We ran DFT (LDA) on trigonal VZrO₄ [P3̄m1] (remark: another spin order may be lower) and found that its net magnetic moment is 1.00 μB per formula unit. When SrPb2O3 [P213] is calculated with DFT (r2SCAN), the total magnetic moment is 0.00 μB/formula unit. When orthorhombic Cd₅Pr₂ [Ibam] is calculated with DFT (r2SCAN) (remark: 4f moments left out), the total spin moment per formula unit is 0.00 μB. We ran optB88-vdW+SOC on cubic Zn₃CoLa [Pm3̄m] and found that its net magnetic moment is 0.02 μB per formula unit.